Formula, Symmetry, System, Functional, Result
Zn2P2O7 (zinc pyrophosphate), "C2/c, No. 15", carriers: electrons, "HSE06 with spin-orbit coupling where it matters, over all directions", m_e* 0.45 mₑ
Ca2YNbO6, C2/m, -, DFT-r2SCAN, dE_g/dP 14.7 meV/GPa; calculated band gap volume deformation potential -2.25 eV; calculated hydrostatic deformation potential of the lowest direct gap (dE/d ln V) -2.25 eV; bulk modulus 153 GPa